| compound | symmetry | system | theory | remark | surface formation energy [J/m2] |
|---|---|---|---|---|---|
| N2ScTi2 | #71 | (100) facet, film 9.3 angstroms in thickness | PET-MAD-S 1.6 (machine-learned potential) | - | 2.7 |
| Au2Ba5Sr2 | #164 | (11-20) facet, film 4.5 angstroms in thickness | r²SCAN+D3(BJ)-ATM+SOC | doubtful: it includes the strain energy of another functional's geometry | 0.5 |
| MgCd7O8 | P3m1 | (0001) surface | DFT (r2SCAN) | may be polar | 1.1 |
| HgTe3Zn2 | #9 | (010) facet, film 13.2 angstroms in thickness | hybrid DFT (HSE06) | - | 0.2 |
| Cs2SSe | #44 | (011) facet | DFT (r2SCAN) | - | 0.1 |
| 2H-NbTe2 | P63/mmc | (0001) surface | r²SCAN+rVV10 | - | 0.2 |
| tin ditelluride (SnTe2) | #164 | (0001) facet | vdW-DF3-opt2 | - | 0.3 |
| Cr2(CN2)3 | R-3c | (01-12) surface, ending in N over C | DFT (r2SCAN) | - | 0.7 |
| Cu2NiRh | #12 | (010) facet, film 7.7 angstroms in thickness | hybrid DFT (HSE06) | doubtful: it includes the strain energy of another functional's geometry | 1.1 |
| AlO(NO3) | P63/m | (11-20) surface | DFT (r2SCAN) | may be polar | 0.4 |
| CoCuGe2Zr2 | #156 | (10-13) facet, spin-restricted | r²SCAN+rVV10 | - | 2.2 |
| NiSiZr | #62 | (101) facet, spin-restricted | DFT (r2SCAN) | - | 2.1 |
| Ca2Sb2O2Se3 | C2/m | (110) surface, ending in Se over SbO | DFT (r2SCAN) | - | 0.3 |
| TaNb2Mo5 | I4/mmm | (100) surface, 9.0 Å film | r²SCAN+SOC | - | 2.8 |
| NO3TaTi | #19 | (111) facet | DFT (r2SCAN) | perhaps lowered by a distortion | 1.4 |
| CdSe3Zn2 | #36 | (010) facet | r²SCAN+rVV10 | - | 0.5 |
| As2Ca2Zn | #72 | (101) facet | DFT (r2SCAN) | - | 0.7 |
| Ba2Ca7 | #162 | (0001) facet, film 9.7 angstroms in thickness | DFT (LDA) | doubtful: it includes the strain energy of another functional's geometry | 0.5 |
| Co4Cr2O9 | Pbcn | (010) surface | DFT (r2SCAN) | - | 2.0 |
| IrSSn | #14 | (010) facet, top layer Sn, then S | DFT (r2SCAN) | - | 1.4 |
| La2Pb5Sn3 | #123 | (115) facet | DFT (r2SCAN) | - | 0.5 |
| Ag2Cu3 | I4/mmm | (101) surface, 8.2 Å film | DFT (LDA) | doubtful: it includes the strain energy of another functional's geometry | 1.7 |
| CaHfO7Si2 | #5 | (001) facet, top layer a half-occupied layer of O, then Si | DFT (r2SCAN) | - | 1.9 |
| As2InSe6 | #15 | (22-1) facet | r²SCAN+rVV10 | - | 0.2 |